Calculated properties

When PuMn$_2$Na$_3$O$_6$ [C2/m] is calculated with r2SCAN+U, the manganese electric field gradient (V$_{zz}$) is 1.75 ×10²¹ V/m², the EFG asymmetry (Mn) is 0.14, the magnitude of the Mn quadrupole coupling constant is 14.0 MHz and the highest Mn NQR frequency is 4.18 MHz.